Simulation summary

Y2Ru2Ge2C (No. 12) | DFT-r2SCAN | avg. Im ε_inter for λ from 800 to 2500 nm 27